Calculated properties

formula & space group & method & result \\
\hline
tetragonal Al$_{5}$SiS$_{4}$ & I4/m & LDA & unit-cell volume 331.8 Å³; number of formula units Z 2 \\
ScAuAl & P-62c & GGA-PBEsol & unit-cell volume 326.0 Å³; number of formula units Z 6 \\
AlB2-type zirconium diboride & P6/mmm & GGA-PBEsol & unit cell volume 30.23 Å³; number of atoms in the cell 3; volume per atom 10.08 Å³ \\
tetragonal Ca$_{2}$AlO$_{4}$ & I4/mmm & r²SCAN & volume of the conventional unit cell (Z = 2) 160.0 Å³ \\
orthorhombic ScFeC$_{2}$ & Amm2 & r²SCAN & cell volume V (Z = 2) 85.12 Å³ \\
hexagonal LaRh$_{2}$In$_{3}$ & P6/mmm & HSEsol & unit cell volume 125.7 Å³; number of formula units Z 1 \\
rhombohedral PdAl & R$\bar{3}$m & LDA & cell volume V (hexagonal axes) 82.52 Å³; number of formula units Z 3; volume per atom 13.75 Å³ \\
1T-SiTe2 & P-3m1 & r²SCAN+D3(BJ) & unit cell volume 83.30 Å³; number of atoms in the cell 3 \\
monoclinic Mn$_{2}$NbN$_{3}$ & Cc & r²SCAN & cell volume 308.4 Å³; number of atoms in the cell 24 \\
Sn2BiSbSeS4 & Cm & r²SCAN & unit cell volume (Z = 2) 490.6 Å³ \\
Pt2CuIn & P4/mmm & MS1 & unit cell volume 60.27 Å³; number of atoms in the cell 4; volume per atom 15.07 Å³ \\
rhombohedral K$_{3}$Ac$_{2}$Ta$_{3}$O$_{12}$ & R$\bar{3}$ & HSE & conventional cell volume (hexagonal axes) 855.0 Å³; number of atoms in the cell 60 \\
orthorhombic tantalum arsenide (TaAs) & Pnma & r²SCAN & volume of the conventional unit cell 142.5 Å³; number of atoms in the cell 8 \\
rhombohedral lanthanum aluminate & R$\bar{3}$c & GGA-PBEsol & unit cell volume (hexagonal axes, Z = 6) 323.7 Å³ \\
Zr3Ga & Pm-3n & HSE & unit cell volume 166.2 Å³; number of atoms in the cell 8 \\
orthorhombic VPd$_{2}$ & Immm & LDA & conventional cell volume 81.05 Å³; number of formula units Z 2 \\
orthorhombic NbCoNiCu & Pmmm & HSEsol & conventional cell volume (Z = 1) 47.69 Å³ \\
monoclinic cobalt monosilicide (CoSi) & P2$_{1}$/c & r²SCAN & cell volume (Z = 8) 168.2 Å³; volume per atom 10.51 Å³ \\
hexagonal Mn$_{2}$B$_{5}$ & P6$_{3}$/mmc & GGA-PBEsol & conventional cell volume 102.8 Å³; number of formula units Z 2 \\
trigonal yttrium oxycyanamide (Y$_{2}$O$_{2}$(CN$_{2}$)) & P$\bar{3}$m1 & r²SCAN+rVV10 & unit cell volume 96.60 Å³; number of formula units Z 1 \\
cubic Rh$_{3}$Al & Pm$\bar{3}$m & MACE-MPA-0 (machine-learned potential) & volume of the conventional unit cell 56.54 Å³; number of formula units Z 1; volume per atom 14.13 Å³ \\
trigonal Mg$_{3}$Cd$_{2}$ZnTe$_{6}$ & P3m1 & MACE-MPA-0+D3(BJ) (machine-learned potential) & volume of the unit cell (12 atoms) 396.6 Å³ \\
trigonal Ca$_{7}$Ti$_{8}$GeTe$_{8}$O$_{48}$ & P312 & HSEsol & unit-cell volume 898.6 Å³; number of formula units Z 1 \\
tetragonal PbZnCdSn$_{2}$S$_{5}$ & I4mm & PET-OMAD-S (machine-learned potential) & unit cell volume (20 atoms) 438.6 Å³ \\